DFT results

compound & space group & theory & result \\
\hline
Sc5HfPd6 & Immm & DFT (r2SCAN) & single-crystal elastic constant C44 43.6 GPa; single-crystal elastic constant C55 29.7 GPa; single-crystal elastic constant C66 42.2 GPa \\
TiV3O9 & Cc & r2SCAN+U & magnetization M 0.08 μ_B/atom \\